DFT results

compound  space group  system  method  remark  result
monoclinic GeAsSe  No. 12  Br<sub>Se</sub>, at the allowed chemical potentials that minimize its formation energy  r2SCAN+rVV10 with HSE06 band edges  further charges may be stable  defect formation energy of the +1 charge state for E<sub>F</sub> at the valence band edge 0.70 eV; defect formation energy of the 0 charge state for E<sub>F</sub> at the valence band edge 1.38 eV; defect formation energy of the -1 charge state for E<sub>F</sub> at the valence band edge 2.05 eV
monoclinic Bi<sub>2</sub>WO<sub>4</sub>(TeO<sub>3</sub>)<sub>2</sub>  No. 15  Bi<sub>Te</sub>, at the allowed chemical potentials that minimize its formation energy  r2SCAN+rVV10 with HSE06 band edges  -  defect formation energy of the -1 charge state for E<sub>F</sub> at the valence band edge 2.65 eV
tetragonal BaSrAg<sub>2</sub>Te<sub>2</sub>F<sub>2</sub>  No. 99  Ba<sub>Sr</sub>, at the allowed chemical potentials that minimize its formation energy  r2SCAN with HSE06 band edges  -  defect formation energy of the 0 charge state for E<sub>F</sub> at the valence band edge 0.07 eV; defect formation energy of the -1 charge state for E<sub>F</sub> at the valence band edge 2.81 eV; defect formation energy of the -2 charge state for E<sub>F</sub> at the valence band edge 5.17 eV
alpha-tin monosulfide  No. 62  Sn<sub>S</sub>, at the allowed chemical potentials that minimize its formation energy  r2SCAN+rVV10 with HSE06 band edges  further charges may be stable  defect formation energy of the +4 charge state for E<sub>F</sub> at the valence band edge 0.69 eV; defect formation energy of the +3 charge state for E<sub>F</sub> at the valence band edge 1.18 eV; defect formation energy of the +2 charge state for E<sub>F</sub> at the valence band edge 1.17 eV; defect formation energy of the +1 charge state for E<sub>F</sub> at the valence band edge 1.28 eV; defect formation energy of the 0 charge state for E<sub>F</sub> at the valence band edge 1.52 eV; defect formation energy of the -1 charge state for E<sub>F</sub> at the valence band edge 2.18 eV
cubic Cd<sub>3</sub>ZnS<sub>4</sub>  No. 215  F<sub>S</sub>, at the allowed chemical potentials that minimize its formation energy  r2SCAN with HSE06 band edges  -  defect formation energy of the +1 charge state for E<sub>F</sub> at the valence band edge -0.88 eV; defect formation energy of the -1 charge state for E<sub>F</sub> at the valence band edge 3.36 eV
orthorhombic CdZn<sub>4</sub>Se<sub>4</sub>S  No. 44  V<sub>Cd</sub>, at the allowed chemical potentials that minimize its formation energy  r2SCAN with HSE06 band edges  further charges may be stable  defect formation energy of the +2 charge state for E<sub>F</sub> at the valence band edge 1.58 eV; defect formation energy of the 0 charge state for E<sub>F</sub> at the valence band edge 2.29 eV; defect formation energy of the -1 charge state for E<sub>F</sub> at the valence band edge 2.59 eV; defect formation energy of the -2 charge state for E<sub>F</sub> at the valence band edge 3.61 eV
Li4SeO5  C2/c  interstitial Li, in the growth that favours it most  r2SCAN with HSE06 band edges  further charges may be stable  defect formation energy of the +1 charge state for E<sub>F</sub> at the valence band edge -1.36 eV; defect formation energy of the 0 charge state for E<sub>F</sub> at the valence band edge 2.24 eV
rhombohedral magnesium cyanamide  No. 166  Mg<sub>i</sub>, at the allowed chemical potentials that minimize its formation energy  r2SCAN with HSE06 band edges  -  defect formation energy of the +2 charge state for E<sub>F</sub> at the valence band edge -0.62 eV; defect formation energy of the +1 charge state for E<sub>F</sub> at the valence band edge 1.53 eV
pyrite-type MgSe<sub>2</sub>  -  O<sub>Se</sub>, at the allowed chemical potentials that minimize its formation energy  r2SCAN with HSE06 band edges  -  defect formation energy of the 0 charge state for E<sub>F</sub> at the valence band edge 2.42 eV; defect formation energy of the -1 charge state for E<sub>F</sub> at the valence band edge 3.56 eV; defect formation energy of the -2 charge state for E<sub>F</sub> at the valence band edge 5.02 eV
orthorhombic BaYCuTe<sub>3</sub>  No. 63  Fe<sub>Cu</sub>, at the allowed chemical potentials that minimize its formation energy  r2SCAN+rVV10 with HSE06 band edges  -  defect formation energy of the +2 charge state for E<sub>F</sub> at the valence band edge 0.11 eV; defect formation energy of the +1 charge state for E<sub>F</sub> at the valence band edge 0.06 eV; defect formation energy of the 0 charge state for E<sub>F</sub> at the valence band edge 0.64 eV
orthorhombic bismuth tantalate  No. 52  N<sub>O</sub>, 8e position (0.08, 0.1, 0.91), grown under conditions most conducive to this defect  r2SCAN with HSE06 band edges  further charges may be stable  defect formation energy of the +3 charge state for E<sub>F</sub> at the valence band edge -1.68 eV; defect formation energy of the +2 charge state for E<sub>F</sub> at the valence band edge 0.06 eV; defect formation energy of the +1 charge state for E<sub>F</sub> at the valence band edge 1.67 eV; defect formation energy of the 0 charge state for E<sub>F</sub> at the valence band edge 3.34 eV; defect formation energy of the -1 charge state for E<sub>F</sub> at the valence band edge 4.89 eV
rhombohedral RbZn<sub>2</sub>(BO<sub>3</sub>)Cl<sub>2</sub>  No. 155  F<sub>O</sub>, at the allowed chemical potentials that minimize its formation energy  r2SCAN with HSE06 band edges  -  defect formation energy of the +1 charge state for E<sub>F</sub> at the valence band edge -2.01 eV; defect formation energy of the 0 charge state for E<sub>F</sub> at the valence band edge 2.33 eV; defect formation energy of the -1 charge state for E<sub>F</sub> at the valence band edge 5.91 eV
tetragonal Li<sub>8</sub>N<sub>2</sub>Se  No. 109  Si<sub>N</sub>, at the allowed chemical potentials that minimize its formation energy  r2SCAN with HSE06 band edges  further charges may be stable  defect formation energy of the +3 charge state for E<sub>F</sub> at the valence band edge 0.24 eV; defect formation energy of the +2 charge state for E<sub>F</sub> at the valence band edge 2.41 eV; defect formation energy of the +1 charge state for E<sub>F</sub> at the valence band edge 3.17 eV; defect formation energy of the 0 charge state for E<sub>F</sub> at the valence band edge 4.57 eV; defect formation energy of the -1 charge state for E<sub>F</sub> at the valence band edge 6.82 eV
monoclinic Ba<sub>2</sub>Sc<sub>2</sub>(B<sub>2</sub>O<sub>5</sub>)(BO<sub>3</sub>)<sub>2</sub>  No. 15  O<sub>i</sub>, at the allowed chemical potentials that minimize its formation energy  r2SCAN with HSE06 band edges  further charges may be stable  defect formation energy of the 0 charge state for E<sub>F</sub> at the valence band edge 2.43 eV; defect formation energy of the -1 charge state for E<sub>F</sub> at the valence band edge 5.07 eV; defect formation energy of the -2 charge state for E<sub>F</sub> at the valence band edge 6.97 eV
Bi4SiSe7  P-3m1  Bi vacancy, site 2d at 1/3 2/3 0.15, in the growth that favours it most  r2SCAN+rVV10 with HSE06 band edges  further charges may be stable; By its imaginary polar vibration the perfect crystal would distort at 0 K, and these numbers are for the undistorted form  defect formation energy of the 0 charge state for E<sub>F</sub> at the valence band edge 0.58 eV; defect formation energy of the -1 charge state for E<sub>F</sub> at the valence band edge 1.21 eV
MgB9N  R-3m  P on N's site, in the growth that favours it most  r2SCAN with HSE06 band edges  -  defect formation energy of the +1 charge state for E<sub>F</sub> at the valence band edge 1.73 eV; defect formation energy of the 0 charge state for E<sub>F</sub> at the valence band edge 1.85 eV; defect formation energy of the -1 charge state for E<sub>F</sub> at the valence band edge 4.64 eV
CaMg2Bi2  P-3m1  Ca vacancy, in the growth that favours it most  r2SCAN+rVV10 with HSE06 band edges  -  defect formation energy of the 0 charge state for E<sub>F</sub> at the valence band edge 1.21 eV; defect formation energy of the -1 charge state for E<sub>F</sub> at the valence band edge 1.22 eV; defect formation energy of the -2 charge state for E<sub>F</sub> at the valence band edge 1.28 eV
BaTb2S4  Pnma  La on Ba's site, in the growth that favours it most  r2SCAN+rVV10 with HSE06 band edges  -  defect formation energy of the +1 charge state for E<sub>F</sub> at the valence band edge -2.22 eV; defect formation energy of the 0 charge state for E<sub>F</sub> at the valence band edge 0.33 eV
rhombohedral In<sub>6</sub>WO<sub>12</sub>  No. 148  Eu<sub>In</sub>, at the allowed chemical potentials that minimize its formation energy  r2SCAN with HSE06 band edges  -  defect formation energy of the -1 charge state for E<sub>F</sub> at the valence band edge 4.22 eV
monoclinic C<sub>6</sub>H<sub>2</sub>PO<sub>2</sub>F<sub>5</sub>  No. 4  S<sub>F</sub>, lattice site 2a (0.22 0.74 0.64), growth environment most favourable for its incorporation  r2SCAN+rVV10 with HSE06 band edges  -  defect formation energy of the +1 charge state for E<sub>F</sub> at the valence band edge -0.28 eV; defect formation energy of the 0 charge state for E<sub>F</sub> at the valence band edge 0.29 eV; defect formation energy of the -1 charge state for E<sub>F</sub> at the valence band edge 3.12 eV
MgZn7Se8  F-43m  La on Mg's site, in the growth that favours it most  r2SCAN with HSE06 band edges  -  defect formation energy of the +1 charge state for E<sub>F</sub> at the valence band edge 0.40 eV; defect formation energy of the 0 charge state for E<sub>F</sub> at the valence band edge 2.86 eV; defect formation energy of the -1 charge state for E<sub>F</sub> at the valence band edge 5.96 eV
orthorhombic ZnWO<sub>3</sub>F<sub>2</sub>  No. 63  Cl<sub>O</sub>, 8f site at (0, 0.16, 0.11), most favorable growth conditions for the defect  r2SCAN with HSE06 band edges  -  defect formation energy of the +1 charge state for E<sub>F</sub> at the valence band edge -2.27 eV; defect formation energy of the 0 charge state for E<sub>F</sub> at the valence band edge 1.56 eV; defect formation energy of the -1 charge state for E<sub>F</sub> at the valence band edge 6.46 eV
triclinic NaPr(SeO<sub>4</sub>)<sub>2</sub>  No. 2  N<sub>O</sub>, 2i site at (0.27, 0.8, 0.98), in equilibrium with the host's decomposition products  r2SCAN with HSE06 band edges  further charges may be stable  defect formation energy of the 0 charge state for E<sub>F</sub> at the valence band edge 4.26 eV; defect formation energy of the -1 charge state for E<sub>F</sub> at the valence band edge 7.96 eV
orthorhombic MgGaF<sub>5</sub>  No. 20  Al<sub>Mg</sub>, at the allowed chemical potentials that minimize its formation energy  r2SCAN with HSE06 band edges  further charges may be stable  defect formation energy of the +1 charge state for E<sub>F</sub> at the valence band edge -4.89 eV; defect formation energy of the 0 charge state for E<sub>F</sub> at the valence band edge 1.72 eV; defect formation energy of the -1 charge state for E<sub>F</sub> at the valence band edge 10.07 eV